{"compound": "corundum Al2O3", "system": "Pd_i migration, q=0", "method": "DFT (r2SCAN)", "remark": "this method missed its lab check", "activation energy for migration in the (0 0 1) plane [eV]": 1.61}
{"compound": "Pb3Zn4S7", "space_group": "Cm", "method": "PBE0", "calculated E_g^dir [eV]": 2.658}
{"compound": "Na2CuAsS4", "space_group": "I-4", "method": "DFT (r2SCAN)", "energy above hull (E_hull) [meV/atom]": 28, "E_coh [eV atom⁻¹]": 3.28, "ρ_calc [g/cm³]": 2.93}
{"compound": "ordered Sr0.25Ca0.75O", "space_group": "Pm-3m", "system": "+2% biaxial strain in the (001) plane", "method": "DFT (r2SCAN)", "min. optical phonon freq. at Γ (imag. as negative) [cm⁻¹]": 139.7, "average high-frequency dielectric constant": 3.517, "directionally averaged long-wavelength refractive index": 1.875, "refractive index difference n_e − n_o": 0.006}
{"compound": "γ-Y2Si2O7", "space_group": "P21/c", "system": "native silicon interstitial", "method": "r²SCAN with HSE06 band edges", "remark": "further charges may be stable", "(4+/2+) defect level above the top of the valence band [eV]": 3.13, "(4+/2+) defect level below the bottom of the conduction band [eV]": 3.59, "(2+/+) defect level above the top of the valence band [eV]": 3.90, "(2+/+) defect level below the bottom of the conduction band [eV]": 2.83, "(+/0) defect level above the top of the valence band [eV]": 4.35, "donor ionization energy (+/0) [eV]": 2.38}
{"compound": "β-SeO2", "space_group": "Pmc21", "system": "(110) surface", "method": "r²SCAN+rVV10", "surface energy σ [J m⁻²]": 0.37}
{"compound": "Au5In4Ga", "space_group": "P1", "method": "DFT (r2SCAN)", "electronic DOS at the Fermi energy [per eV per atom]": 0.33}
{"compound": "Ti3Sn", "space_group": "Pm-3m", "system": "+1% uniaxial strain along [111], other dimensions held", "method": "HSEsol", "mean density of states in a window of roughly ±0.2 eV centred on E_F [states/eV per atom]": 0.826, "strain energy [meV/atom]": 1.507, "longitudinal stress in uniaxial tension (+) or compression (−) [GPa]": 2.683}
{"compound": "Sc3NiIr", "space_group": "Pmmn", "method": "DFT (r2SCAN)", "volume-normalised absorption cross-section of a small spherical particle in water over 400–700 nm [μm²/μm³]": 15, "volume-normalised absorption cross-section of a small spherical particle in water over 700–1350 nm [μm²/μm³]": 5.9}
{"compound": "NiScGaO4", "space_group": "Imma", "method": "r²SCAN+U", "electron band mass [m₀]": 0.48}
{"compound": "NaMnGe2O6", "space_group": "C2/c", "method": "r²SCAN+U", "ρ_calc [g/cm³]": 4.56, "ΔE vs. competing phases [meV/atom]": 3}
{"compound": "Cs2Rb3SrBr6", "space_group": "C2/m", "method": "r²SCAN+rVV10", "average Bader charge of Cs [e]": 0.77, "average Bader charge of Rb [e]": 0.78, "average Bader charge of Sr [e]": 1.57, "average Bader charge of Br [e]": -0.91}
{"compound": "Mn4Si3Ge", "space_group": "R3", "method": "PET-OMat-S (machine-learned potential)", "mixing energy relative to MnSi and MnGe in the P213 structure [meV/atom]": 31.15}
{"compound": "Eu3Ti2O5", "space_group": "Immm", "method": "r²SCAN+U", "V/N [Å3/atom]": 14.3}
{"compound": "CsSrUBr6", "space_group": "P-31c", "method": "r²SCAN+U", "U magnetic moment [μ_B]": 2.79}
{"compound": "LaAgMgSe3", "space_group": "Pc", "method": "DFT (r2SCAN)", "formation energy from the elements [eV atom⁻¹]": -1.48}
{"compound": "InGa2As3", "space_group": "Cc", "system": "cobalt substitutional on gallium, site 4a at 0.5 0.25 -0.0, in the growth that favours it most", "method": "r²SCAN+rVV10 with HSE06 band edges", "formation energy (charge 0, Fermi level at VBM) [eV]": 1.33, "formation energy (charge -1, Fermi level at VBM) [eV]": 1.55, "formation energy (charge -2, Fermi level at VBM) [eV]": 2.96}
{"compound": "YbCrF5", "space_group": "C2/c", "method": "r²SCAN+U", "PDOS(E_F) of ytterbium 5d orbitals per eV per atom of Yb": 0.005, "PDOS(E_F) of ytterbium 4f orbitals per eV per atom of Yb": 5.06, "PDOS(E_F) of chromium 3d orbitals per eV per atom of Cr": 0.46, "PDOS(E_F) of fluorine 2p orbitals per eV per atom of F": 0.025}
{"compound": "monolayer MoSi2N4 stacked on monolayer Mo0.75W0.25Te2", "method": "r²SCAN+rVV10", "interfacial binding energy (E_b) [meV/Å²]": 18.4, "van der Waals gap [angstrom]": 3.61, "interlayer dipole step [eV]": -0.149}
{"compound": "KZn(CO3)F", "space_group": "P-6c2", "method": "DFT (r2SCAN)", "distance between the nearest carbon and oxygen atoms [angstrom]": 1.28, "distance between the nearest zinc and oxygen atoms [angstrom]": 1.99, "distance between the nearest zinc and fluorine atoms [angstrom]": 2.09, "distance between the nearest potassium and oxygen atoms [angstrom]": 2.76}
{"compound": "Ca5Sb3F", "space_group": "I4/mcm", "method": "r²SCAN+rVV10 and r²SCAN", "wavenumber of the most intense Raman band [cm⁻¹]": 278, "percentage contribution of the strongest mode to the total integrated Raman intensity": 36, "Raman efficiency (strongest line) [×10⁻⁹ per cm per sr]": 6100, "Raman efficiency summed over all modes [×10⁻⁹ per cm per sr]": 17000, "Tr(ε_∞)/3": 9.35}
{"compound": "NiNbO4", "space_group": "I41md", "method": "DFT (r2SCAN)", "average on-site plus induced spin moment μ_s per Ni [μ_B]": 1}
{"compound": "Sc2AsSe", "space_group": "Pmmn", "method": "DFT (LDA)", "V/N [Å3/atom]": 19.1}
{"compound": "HfMoO4", "space_group": "C2/m", "method": "hybrid DFT (HSE06)", "calculated smallest valence-to-conduction band separation at the same k-point [eV]": 1.90}
{"compound": "BiInO3", "space_group": "R-3", "method": "DFT (r2SCAN)", "in-plane (ab) hole effective mass [m₀]": 4.3, "effective hole mass along the crystallographic c axis [m₀]": 3.8}
{"compound": "Eu2AlSbO7", "space_group": "Imma", "method": "DFT (r2SCAN)", "distance between the nearest aluminum and oxygen atoms [angstrom]": 1.95, "distance between the nearest antimony and oxygen atoms [angstrom]": 1.97, "distance between the nearest europium and oxygen atoms [angstrom]": 2.19}
{"compound": "Fe2B2O5", "space_group": "P-1", "method": "the RPA on the spins' coupling (on r²SCAN+U's orbitals)", "remark": "too small to rank the orders", "RPA energy difference ΔE = E(AFM) − E(FM) [meV per magnetic atom]": -3}
{"compound": "Ta2FeZn3", "space_group": "R-3m", "method": "MACE-MPA-0 (machine-learned potential)", "remark": "not the ground state", "bulk modulus K [GPa]": 164}
{"compound": "K6Si2O7", "space_group": "P21/c", "system": "hydrogen interstitial", "method": "hybrid DFT (HSE06)", "(+/-) defect level above the top of the valence band [eV]": 3.48, "(+/-) defect level below the bottom of the conduction band [eV]": 1.77}
{"compound": "Ca2HfSnN4", "space_group": "P2/m", "system": "(111) surface plane, outermost layer 2 N, subsurface Ca2HfSn, from the bulk band edges", "method": "DFT (r2SCAN)", "valence band maximum below the vacuum level [eV]": 3.79}
{"compound": "Pnma Cr3C(011) on I4/mmm Ba4As2O(001)", "method": "r²SCAN+rVV10", "remark": "this method failed a lab check: work of separation", "work of separation [J m⁻²]": 1.80}
{"compound": "Rb2NiSb2", "space_group": "Cmcm", "method": "r²SCAN+rVV10 shifted to the HSE06 gap", "calculated onset energy in excess of the band gap E_g [eV]": 0.52, "direct absorption onset at α = 10 μm⁻¹ [eV]": 1.78, "direct-transition absorption coefficient α(589 nm) [per μm]": 19, "ideal PCE at 0.5 μm absorber thickness (direct transitions only) [%]": 18.5}